DFT results

DFT-PBE predicts that trigonal ErHfNi<sub>4</sub> [P-3m1, no. 164] has a unit cell volume of 172.6 Å³ and a number of atoms in the cell of 12.
DFT-r2SCAN gives monoclinic ZrTiV<sub>2</sub>N<sub>4</sub> [P2/m, no. 10] (remark: doubtful) a unit cell volume of 77.97 Å³ and a number of atoms in the cell of 8.
MS2 predicts that D03 Fe<sub>3</sub>Ge has a unit cell volume (16 atoms) of 184.1 Å³.
rev-vdW-DF2 predicts that rhombohedral Bi<sub>3</sub>InSe<sub>6</sub> [R3m, no. 160] has a unit cell volume (hexagonal axes) of 844.2 Å³ and a number of atoms in the cell of 30.
DFT-r2SCAN gives hexagonal Cr<sub>2</sub>Cu<sub>3</sub>Ge [P6<sub>3</sub>/mmc, no. 194] (remark: not the ground state) a unit cell volume of 164.3 Å³, a number of atoms in the cell of 12 and a volume per atom of 13.69 Å³.
r2SCAN+U gives tetragonal BaLa<sub>2</sub>Cr<sub>2</sub>O<sub>7</sub> [I4/mmm, no. 139] a unit cell volume of 314.6 Å³ and a number of formula units Z of 2.
DFT-PBEsol gives Pb4SnSe5 [R-3m] a unit cell volume (hexagonal axes, Z = 3) of 838.8 Å³.
DFT-r2SCAN predicts that rhombohedral Sc<sub>2</sub>Mn<sub>3</sub>Rh [R-3m, no. 166] has a unit cell volume (hexagonal axes) of 295.9 Å³ and a number of atoms in the cell of 18.
r2SCAN+rVV10 predicts that rhombohedral CaZrBi<sub>2</sub> [R-3m, no. 166] has a unit cell volume (hexagonal axes) of 354.7 Å³ and a number of formula units Z of 3.
EAM (force field) predicts that trigonal Co<sub>2</sub>Pd<sub>3</sub>Ni [P3m1, no. 156] has a unit cell volume of 78.94 Å³ and a number of atoms in the cell of 6.
PET-OMat-S (machine-learned potential) gives monoclinic Sr<sub>6</sub>GeN<sub>2</sub> [C2/m, no. 12] a unit cell volume (18 atoms) of 575.6 Å³.
rigid-ion Morse (force field) predicts that orthorhombic MgZnO<sub>2</sub> [Pmn2<sub>1</sub>, no. 31] has a unit cell volume of 94.76 Å³, a number of formula units Z of 2 and a volume per atom of 11.84 Å³.
DFT-r2SCAN gives cubic Hf<sub>2</sub>NiZn [Fm-3m, no. 225] a unit cell volume of 269.8 Å³ and a number of atoms in the cell of 16.
DFT (LDA) predicts that orthorhombic Al<sub>2</sub>NP [Pmn2<sub>1</sub>, no. 31] has a unit cell volume of 114.0 Å³ and a number of atoms in the cell of 8.
BEEF-vdW gives BaSr3Sn2S8 [C2] a unit cell volume of 827.6 Å³ and a number of formula units Z of 2.
r2SCAN+U gives tetragonal VTcO<sub>4</sub> [I4<sub>1</sub>md, no. 109] a unit cell volume of 251.8 Å³ and a number of atoms in the cell of 24.
GFN1-xTB (tight binding) gives monoclinic SnSi<sub>3</sub> [P2<sub>1</sub>/m, no. 11] a unit cell volume of 190.1 Å³ and a number of formula units Z of 2.
SevenNet-0 (machine-learned potential) gives tetragonal Mn<sub>3</sub>Fe<sub>7</sub>Ni<sub>2</sub>Pd<sub>2</sub> [P4mm, no. 99] a unit cell volume (14 atoms) of 163.0 Å³.
DFT-PBEsol gives monoclinic Al<sub>2</sub>In<sub>2</sub>GaAs<sub>5</sub> [Pm, no. 6] a unit cell volume of 496.8 Å³ and a number of formula units Z of 2.
DFT (LDA) predicts that alpha-aluminum fluoride has a unit cell volume (hexagonal axes, 24 atoms) of 245.7 Å³.
r2SCAN+rVV10 predicts that Y2NiAg [Amm2] has a unit cell volume of 176.4 Å³ and a number of formula units Z of 2.
r2SCAN+U predicts that triclinic BaVF<sub>6</sub> [P-1, no. 2] has a unit cell volume of 111.1 Å³, a number of atoms in the cell of 8 and a volume per atom of 13.89 Å³.
DFT-r2SCAN predicts that BaPdAg [C2/m] has a unit cell volume (Z = 4) of 322.8 Å³ and a volume per atom of 26.90 Å³.
DFT-r2SCAN predicts that monoclinic TiWO<sub>4</sub> [Pc, no. 7] has a unit cell volume of 121.1 Å³ and a number of formula units Z of 2.